Sr3MgNb2O9 [P-3c1]
functional: DFT (r2SCAN)
unit cell volume (30 atoms): 384.0 Å³

KBC7 [P6/mmm, No. 191]
functional: DFT (r2SCAN)
unit cell volume (18 atoms): 237.4 Å³

Rb2KCu3Bi2 [R-3m, No. 166]
functional: DFT (r2SCAN)
unit cell volume (hexagonal axes): 761.9 Å³
number of atoms in the cell: 24

K3Pd(CN)3 [P-62m]
functional: DFT (r2SCAN)
unit cell volume (Z = 1): 216.8 Å³

BaZrN2 [P4/nmm, No. 129]
functional: BLYP
unit cell volume (Z = 2): 153.2 Å³

BaLaCu4 [P6/mmm]
functional: PET-OMat-S (machine-learned potential)
unit cell volume (Z = 1): 137.1 Å³

CsRbBr2 [R-3m, No. 166]
functional: DFT (r2SCAN)
unit cell volume (hexagonal axes): 541.3 Å³
number of formula units Z: 3

V2Mo2Os [R-3m, No. 166]
functional: DFT (r2SCAN)
unit cell volume (hexagonal axes): 213.5 Å³
number of atoms in the cell: 15

TiTaC2 [R-3m, No. 166]
functional: DFT (PBE)
unit cell volume (hexagonal axes, Z = 3): 128.8 Å³
volume per atom: 10.73 Å³

B5N3As2 [Imm2, No. 44]
functional: mBEEF
unit cell volume: 172.5 Å³
number of atoms in the cell: 20

ZnHfO3 [R3c, No. 161]
functional: hybrid DFT (HSE06)
unit cell volume (hexagonal axes, 30 atoms): 344.8 Å³
volume per atom: 11.49 Å³

LiLuCuAl [F-43m, No. 216]
functional: DFT (r2SCAN)
unit cell volume (Z = 4): 257.6 Å³

Rb2Ag2GeSe4 [Ibam, No. 72]
functional: r2SCAN+rVV10
unit cell volume (Z = 4): 992.9 Å³
volume per atom: 27.58 Å³

CsRbNa2Ti2O6 [Amm2, No. 38]
functional: DFT (PBEsol)
unit cell volume: 364.5 Å³
number of formula units Z: 2

Sc2InC [P63/mmc]
functional: PET-OMAD-S (machine-learned potential)
unit cell volume: 144.5 Å³
number of atoms in the cell: 8

Ca4AuGa [C2/c, No. 15]
functional: DFT (r2SCAN)
unit cell volume: 741.8 Å³
number of formula units Z: 4

AlPdNiIn [F-43m, No. 216]
functional: HSEsol
unit cell volume: 230.6 Å³
number of atoms in the cell: 16

YCu2Al3 [P6/mmm, No. 191]
functional: AM05
unit cell volume (6 atoms): 96.86 Å³

TaNb3P4 [C2]
functional: DFT (r2SCAN)
unit cell volume: 254.0 Å³
number of formula units Z: 2

Rh2AgZn3 [P4/mmm, No. 123]
functional: DFT (PBEsol)
unit cell volume (6 atoms): 82.56 Å³
volume per atom: 13.76 Å³

Nb5Mo4Al [P4/mmm, No. 123]
functional: MACE-MPA-0 (machine-learned potential)
unit cell volume: 169.0 Å³
number of formula units Z: 1

Sr2Mg2CdAgSn4 [C222, No. 21]
functional: DFT (PBEsol)
unit cell volume: 531.1 Å³
number of formula units Z: 2

RuPt2AuAl2 [P-4m2]
functional: r2SCAN+SOC
unit cell volume: 104.7 Å³
number of formula units Z: 1

MgAl2O4 [R3m]
functional: hybrid DFT (HSE06)
unit cell volume (hexagonal axes): 393.1 Å³
number of atoms in the cell: 42